DFT results

crystal, symmetry, theory, result
NiSiO3, C2/c, r2SCAN+U, elastic stiffness constant C46 -5.8 GPa
KCa7Si3O12F3, P31c, r2SCAN, EFG V_zz (K) -0.092 ×10²¹ V/m²; electric field gradient asymmetry η at the potassium nucleus 0.00; magnitude of the K quadrupole coupling constant 0.134 MHz; highest K NQR frequency 0.067 MHz; EFG V_zz (Si) 1.06 ×10²¹ V/m²; electric field gradient asymmetry η at the silicon nucleus 0.35